[an independent-particle absorption spectrum (r2SCAN, shifted to HSE06's gap)] Sn3GeTeS3 (space group Pmn21): independent-particle electronic dielectric constant = 12.07, IPA birefringence Δn(0) in the static limit = 0.221, index of refraction n(λ → ∞) at the independent-particle level = 3.47, spread in the absorption edge across light polarizations = 0.37 eV, calculated absorption onset offset E_onset − Eg = 0.33 eV
[r2SCAN+rVV10 with independent particles and r2SCAN+rVV10's gap] BaSrAs2 (space group P63/mmc): independent-particle electronic dielectric constant = 9.48, spread in the absorption edge across light polarizations = 0.39 eV
[r2SCAN with independent particles and HSE06's gap] K2Na3LiSb2 (space group P-4m2), gap: HSE06, wavelength: 589, thickness: 500: independent-particle electronic dielectric constant = 7.26
[r2SCAN with independent particles and r2SCAN's gap] sodium hydrosulfide (space group R3m): independent-particle electronic dielectric constant = 3.38, Abbe coefficient = 20.6, spread in the absorption edge across light polarizations = 1.14 eV
[an independent-particle absorption spectrum (r2SCAN, shifted to HSE06's gap)] Rb2CdO2 (space group Pbcn): independent-particle electronic dielectric constant = 3.38, IPA birefringence Δn(0) in the static limit = 0.111, index of refraction n(λ → ∞) at the independent-particle level = 1.84, spread in the absorption edge across light polarizations = 0.47 eV, calculated absorption onset offset E_onset − Eg = 0.11 eV
[r2SCAN with independent particles and HSE06's gap] BaCu2S2 (space group C2/m), gap: HSE06, wavelength: 589, thickness: 500: independent-particle electronic dielectric constant = 6.55
[r2SCAN with independent particles and r2SCAN's gap] Cd4N2Te (space group R3): independent-particle electronic dielectric constant = 6.88, spread in the absorption edge across light polarizations = 0.59 eV
[r2SCAN with independent particles and HSE06's gap] LuBO3 (space group C2/m), gap: HSE06, wavelength: 400, thickness: 500: independent-particle electronic dielectric constant = 2.98